Calculated properties

- MgTiNiZn (F-43m): r²SCAN unscreened Drude plasma energy 3.29 eV, energy of the lowest-lying plasmon 14.09 eV, total solar absorptance of an opaque surface 43 %, visible light transmittance of a 10 nm film 23 %, average imaginary part of the interband relative permittivity (800–2500 nm) 45
- AgHgF3 (R3c): r²SCAN electron effective mass in the ab plane 0.37 m_e, electron effective mass along c 0.54 m_e
- Rb3Ce2CrS6 (C2/m): r2SCAN+rVV10 magnetization M 0.42 μB per atom
- Rb2ZnSnTe4 (I-42m), uniaxially strained by -1.5% along [001], zero transverse strain: LDA calculated E_g 0.75 eV
- La2Au2Sn (Immm): r²SCAN N(E_F) with SOC 0.77 per eV per atom
- C12H8Cu3N14O6 (P-1): r2SCAN+rVV10 first-neighbor distance r(C–H) 1.08 angstrom, nearest-neighbour spacing d(N–N) 1.14 angstrom, first-neighbor distance r(C–O) 1.24 angstrom, first-neighbor distance r(O–N) 1.33 angstrom, first-neighbor distance r(C–N) 1.35 angstrom, first-neighbor distance r(Cu–O) 1.91 angstrom
- Lu2CO (P4/mmm): r²SCAN E_form -1.97 eV per atom
- SiH2ClF (Cmc21): r2SCAN + spin-orbit coupling valence-band spin splitting Δ_v 0.00 meV, CB spin splitting 0.00 meV
- YSeF (yttrium fluoroselenide) (P4/nmm): DD-RSH-CAM calculated largest gap near E_F 2.206 eV, calculated electronic gap between occupied and empty levels 2.206 eV
- Cu2CdSnTeS3 (Cm): r²SCAN LTC in the direction of easiest heat flow at 300 K from the phonon Boltzmann equation at the r2SCAN level 4.74 W/(m K)
- RbVO3 (rubidium metavanadate) (Pbcm), hole transport: r2SCAN + spin-orbit coupling (remark: The holes are so heavy that they may hop rather than move in bands, which the calculation assumes) thermopower S with 1e+18 carriers/cm³ at 600 K 850 μV K⁻¹, thermopower S with 1e+19 carriers/cm³ at 600 K 652 μV K⁻¹, thermopower S with 1e+20 carriers/cm³ at 600 K 453 μV K⁻¹, thermopower S with 1e+21 carriers/cm³ at 600 K 255 μV K⁻¹
- Na2TcCl2F4 (C2/m): r²SCAN b-axis hole effective mass 1.4 m_e, hole effective mass m_h* at 17° from the (001) normal 2.2 m_e
- SnGe2SiS8 (P-4): HSE calculated E_g 3.60 eV
- alpha-Ga2O3 (R-3c), Sn on Ga's site, in the growth that favours it most: r2SCAN with HSE06 band edges (remark: further charges may be stable) formation energy at the VBM for charge state +1 -2.71 eV, formation energy at the VBM for charge state 0 1.89 eV
- Mn3CrO6 (R-3), (01-12) surface, outermost layer O, subsurface O and Mn, from the bulk band edges: r2SCAN+U conduction band minimum below the vacuum level 4.77 eV
- Ag(111) on Si-ended Mo5Si3(110) (W5Si3 structure): r2SCAN+rVV10 work of separation 2.06 J/m², adhesion energy W_ad (capped at twice the metal's surface energy) 2.06 J/m², contact angle 49 °, equilibrium interfacial distance d_0 1.84 angstrom